According to r²SCAN, LuCuZn2O4 in P-3m1 has a volume of the unit cell (Z = 1) of 104.2 Å³.
At the HSE level, Ti6NbMoGe4 in C2/m shows a volume of the unit cell of 374.6 Å³ and a number of atoms in the cell of 24.
At the r²SCAN level, intermetallic Ti6Li2ZnSn3 in #12 shows a volume of the unit cell (Z = 2) of 414.8 Å³.
At the r²SCAN+rVV10 level, Na2(H2O2)(PF6)2 in P-1 shows a volume of the unit cell of 226.8 Å³ and a number of formula units Z of 1.
At the r²SCAN+rVV10 level, intermetallic LiPrIn2 in #63 shows a volume of the unit cell of 393.1 Å³ and a number of atoms in the cell of 16.
According to r²SCAN, mercury zinc arsenide (HgZnAs) in #216 has a volume of the unit cell (12 atoms) of 270.4 Å³.
At the PET-OMat-S (machine-learned potential) level, lutetium scandium hafnium nitride (Lu5ScHf2N8) in #71 shows a volume of the unit cell (32 atoms) of 404.7 Å³ and a volume per atom of 12.65 Å³.
According to GGA-PBEsol, AsCuGeTe in #160 has a volume of the unit cell (hexagonal axes) of 290.3 Å³ and a number of atoms in the cell of 12.
At the GGA-PBEsol level, intermetallic Ir2RuFe6Ni3 in #65 shows a volume of the unit cell of 281.8 Å³ and a number of atoms in the cell of 24.
At the SevenNet-0 (machine-learned potential) level, strontium yttrium silicide (SrY2Si2) in #99 (remark: doubtful: it relaxed to a cell whose proportions differ from the given one's by over 8%) shows a volume of the unit cell of 180.6 Å³ and a number of atoms in the cell of 5.
At the r²SCAN+rVV10 level, C12H16CoN6O2S2 in P-1 shows a volume of the unit cell of 403.3 Å³ and a number of atoms in the cell of 39.
At the r²SCAN level, CF6Rb2 in #113 shows a volume of the unit cell (18 atoms) of 313.4 Å³.
At the GFN1-xTB (tight binding) level, CuBr2 in C2/m (remark: doubtful: it relaxed to a cell whose proportions differ from the given one's by over 8%) shows a volume of the unit cell (6 atoms) of 144.7 Å³.
At the PET-OMat-S (machine-learned potential) level, lead magnesium sulfide (PbMg5S6) in #156 shows a volume of the unit cell (Z = 1) of 298.3 Å³ and a volume per atom of 24.86 Å³.
At the MACE-MPA-0 (machine-learned potential) level, Cd3Ga2GeO8 in Cm shows a volume of the unit cell of 352.7 Å³ and a number of atoms in the cell of 28.
According to r²SCAN, Zn2WO5 in C2/c has a volume of the unit cell of 419.5 Å³ and a number of atoms in the cell of 32.
According to r²SCAN, tungsten aluminum oxide (WAlO4) in #65 has a volume of the unit cell of 119.2 Å³ and a number of formula units Z of 2.
According to rigid-ion Morse (force field), O4SiSn in #9 (remark: doubtful: it relaxed to a cell whose proportions differ from the given one's by over 8%) has a volume of the unit cell of 395.4 Å³, a number of formula units Z of 4 and a volume per atom of 16.47 Å³.
At the r²SCAN level, tantalum niobium carbide (Ta2NbC2) in #15 shows a volume of the unit cell (Z = 4) of 259.0 Å³.
According to GGA-PBEsol, SnZn3O4 in P3m1 has a volume of the unit cell of 105.7 Å³ and a number of atoms in the cell of 8.
According to RPBE, B2 AlRu has a volume of the unit cell of 27.66 Å³ and a number of atoms in the cell of 2.
At the r²SCAN level, GeInN3Zn in #4 shows a volume of the unit cell of 304.3 Å³ and a number of formula units Z of 4.
According to r²SCAN, palladium tin telluride (Pd3SnTe) in #26 has a volume of the unit cell of 201.9 Å³ and a number of atoms in the cell of 10.
According to r²SCAN, intermetallic WMo5 in #12 has a volume of the unit cell of 188.2 Å³ and a number of atoms in the cell of 12.